formula  symmetry  case  method  remark  result
Cu₃PSe₄  Pmn2₁  Cu vacancy, Wyckoff position 2a at (0, 0.15, 0), chemical potentials most favourable to the defect  r2SCAN with HSE06 band edges  -  formation energy for EF in the middle of the band gap -0.37 eV
MgO₂  Pa-3  Mg-site Si, site fraction 1/8  DFT-r2SCAN  -  mean distance between the dopant and its 6 nearest neighbours 1.817 Å; lattice volume change on a per-atom basis -1.036 %
YRhSi3  I4mm  -  DFT-r2SCAN  -  theoretical energy band gap 0.0 eV
VNiSi₂  I4/mmm  -  DFT-r2SCAN  -  average volume per atom 12 Å³/atom
Si(110) contacted by Ru₂Si, with Y segregated at the interface  -  -  r2SCAN with HSE06 band edges  this method failed its lab check  n-type barrier height 0.33 eV; p-type barrier height 0.79 eV
Sr2Rh3O8  C2/m  -  DFT-r2SCAN  -  formation energy relative to the convex hull 0.0 meV/atom; atomization energy per atom 4.93 eV per atom; mass density 5.72 g/cm3
BaSb₂Cl₁₂  P1  -  r2SCAN+rVV10  -  theoretical SOC-corrected minimum direct gap 1.94 eV
Na3CuAl4O8  P1  -  derived from HSE06, and from the study of self-trapping (r2SCAN, with the carrier's self-interaction removed), with any spin-orbit correction  -  theoretical band gap (including any spin-orbit correction) minus the self-trapped hole level depth 1.23 eV